DFT results

compound  space group  method  remark  result
FeTa  Pm-3m  DFT-PBE  -  magnetic moment 0.91 μB/formula unit
Br5ClCuNb  P1  r2SCAN+D4  -  net magnetic moment 0.00 μB/formula unit
In4GeTe4  I-4  r2SCAN+rVV10  -  total magnetic moment per formula unit 0.00 μB
EuF6Ge  R-3m  r2SCAN+rVV10  the magnetic order is undecided  total spin moment 7.00 μB/formula unit
Ge2Mg3Se2  R-3m  r2SCAN+rVV10  -  net moment m per formula unit 0.00 μ_B
pseudobrookite Ga2O5Ti  -  DFT-r2SCAN  -  magnetic moment 0.00 μB per formula unit
WC-type SZr  -  DFT-r2SCAN  -  total magnetic moment 0.00 μB/formula unit
As2GeTe4  R-3m  r2SCAN+D4  -  total spin moment 0.00 μB per formula unit
Sn3Y5  P63/mcm  DFT-r2SCAN  -  net magnetic moment 0.34 μB/formula unit
Mo2TaTi2  R-3m  DFT-r2SCAN  the magnetic order is undecided  total spin moment 0.2 μB per formula unit
MnFe2PdNi2  P4/mmm  BEEF-vdW  another spin order may be lower  net magnetic moment 10.92 μB per formula unit
rhombohedral perovskite AlLaO3  -  r2SCAN+rVV10  -  magnetic moment 0.00 μB per formula unit
CuMg4O10V2  C2/m  DFT-HSE06  the magnetic order is undecided  total magnetic moment 0.50 μB per formula unit
CuIn2Se4  Fd-3m  r2SCAN+rVV10  -  net moment m per formula unit 0.00 μ_B
Co3S4  C2/m  r2SCAN+rVV10  -  total spin moment 0.00 μB/formula unit
NbTc2Ge  Fm-3m  DFT-r2SCAN  -  net moment 0.00 μB/formula unit